DFT results

crystal & symmetry & theory & result \\
\hline
Y2ZnAl6 & C2/m & DFT-r2SCAN & volume per atom 19.0 Å³/atom \\
Ag2CuGe2Si3P6 & #121 & DFT-r2SCAN & formation enthalpy -0.14 eV per atom \\